germanium-I, arsenic–aluminum defect pair (As(Ge)–Al(Ge)) / HSE (remark: shallow levels aren't counted) / only stable charge 0 e
β-gallia in C2/m, substitutional zirconium impurity at the gallium site (Zr(Ga)) / HSE (remark: shallow levels aren't counted) / only stable charge 1 e
zincblende gallium antimonide in F-43m, hydrogen–beryllium defect pair (H(i)–Be(Ga)) / HSE (remark: shallow levels aren't counted) / only stable charge 0 e
cubic gallium(III) arsenide, tellurium–selenium defect pair (Te(As)–Se(As)) / HSE (remark: shallow levels aren't counted) / only stable charge 2 e